Calculated properties

Sr3Ge2N2 (space group #11) | r²SCAN | conventional cell volume (Z = 2) 312.8 Å³ | volume per atom 22.34 Å³
2H-MoSe2 (space group P63/mmc) | GGA-PBE | conventional cell volume 144.5 Å³ | number of atoms in the cell 6
Hg2ZnSSe2 (space group #156) | r²SCAN+rVV10+SOC | conventional cell volume (Z = 2) 304.5 Å³
NbFe6Ge4Si2 (space group #191) | HSE (remark: doubtful: this method may have relaxed the cell to another structure than the given one) | conventional cell volume (Z = 1) 179.6 Å³
yttrium scandium nitride Y2Sc3N5 (space group #166) | vdW-DF-C09 | conventional cell volume (hexagonal axes, 30 atoms) 373.9 Å³
cesium aluminum fluoride Cs2AlF6 (space group #225) | r²SCAN | conventional cell volume 721.1 Å³ | number of atoms in the cell 36 | volume per atom 20.03 Å³
strontium zirconium oxide SrZrO3 (space group #167) | HSE | conventional cell volume (hexagonal axes) 415.4 Å³ | number of formula units Z 6
cobalt germanide Co3Ge (space group #221) | HSE12s | conventional cell volume (4 atoms) 51.15 Å³
WSe3O12 (space group #148) | GGA-PBEsol | conventional cell volume (hexagonal axes) 495.3 Å³ | number of atoms in the cell 48
tin cadmium oxide SnCdO2 (space group #8) | rev-vdW-DF2 | conventional cell volume 258.7 Å³ | number of atoms in the cell 16
hafnium zirconium carbide HfZrC2 (space group #187) | GGA-PBE | conventional cell volume 51.14 Å³ | number of formula units Z 1 | volume per atom 12.79 Å³
C28H26Sn2 (space group #2) | r²SCAN+D3(BJ) | conventional cell volume 578.6 Å³ | number of atoms in the cell 56
BaSr3B8S16 (space group #16) | r²SCAN | conventional cell volume 562.8 Å³ | number of formula units Z 1
cesium potassium palladium silicide CsKPdSi2 (space group #187) | HSE | conventional cell volume (5 atoms) 208.7 Å³ | volume per atom 41.73 Å³
yttrium titanium nitride YTi3N4 (space group #194) | r²SCAN+SOC | conventional cell volume (16 atoms) 168.1 Å³
zinc selenide ZnSe | N12-SX | conventional cell volume 182.8 Å³ | number of formula units Z 4
Zr5AlSn2 (space group I4/mcm) | r²SCAN | conventional cell volume (32 atoms) 698.9 Å³ | volume per atom 21.84 Å³
BaSnSb2 (space group I4/mcm) | r²SCAN+rVV10 | conventional cell volume (16 atoms) 535.2 Å³
NaCl-type YAs | r²SCAN | conventional cell volume 197.6 Å³ | number of atoms in the cell 8
Ta2MoSi6 (space group C222) | GGA-PBE | conventional cell volume 256.6 Å³ | number of atoms in the cell 18 | volume per atom 14.26 Å³
SbAlPAs (space group Pmm2) | GGA-PBEsol | conventional cell volume 84.80 Å³ | number of atoms in the cell 4
platinum palladium germanide PtPdGe2 (space group #26) | PET-OMat-S (machine-learned potential) | conventional cell volume 134.0 Å³ | number of formula units Z 2
BiSI (space group #216) | r²SCAN+rVV10 | conventional cell volume 1762 Å³ | number of formula units Z 16
ThS (space group Fm-3m) | SCAN | conventional cell volume 185.8 Å³ | number of atoms in the cell 8 | volume per atom 23.23 Å³